1. InZnCsCl6 (P312): optPBE-vdW electron effective mass 0.72 m_e
2. NpAg2Na2S4 (C2/m): r²SCAN electron effective mass 6.20 m_e
3. PuCdLi2Cl8 (P2/m): r2SCAN+rVV10 electron effective mass 6.10 m_e
4. Bi2BaB2O7 (R32): r²SCAN electron effective mass 0.60 m_e
5. K2MoO2(PO4) (Fmm2): r2SCAN+U electron effective mass 8.20 m_e
6. TaTl3Se2S2 (Fmm2): r2SCAN+rVV10 electron effective mass 0.88 m_e
7. Gd2Ge2O7 (gadolinium pyrogermanate) (C2/m): HSEsol electron effective mass 0.42 m_e
8. SnCdAg2Te3S (Cm): r2SCAN+rVV10 electron effective mass 0.09 m_e
9. HgCd5S3Te3 (Cm): GGA-PBEsol (remark: doubtful: the gap is so narrow that the bands may be inverted) electron effective mass 0.04 m_e
10. InGa4Sb3Te3 (Pmm2): r²SCAN (remark: doubtful) electron effective mass 0.17 m_e
11. ordered P2Te0.25Se2.75 (P1): r2SCAN+D3(BJ) electron effective mass 1.03 m_e
12. Tl3SeO4F (I4/mcm): WC (remark: doubtful) electron effective mass 0.76 m_e
13. Ba2P7I (P21/m): r2SCAN+rVV10 electron effective mass 0.93 m_e
14. CH4N2Se (P-421m), (001)-plane biaxial strain: +3%: r2SCAN+D4 (remark: doubtful: the result may have an error that comes from the set-up or the analysis) electron effective mass 2.07 m_e
15. C17H19MnO2 (P-1): r2SCAN+rVV10 electron effective mass 18.00 m_e
16. SnZnCl6 (P3): GGA-PBEsol electron effective mass 0.68 m_e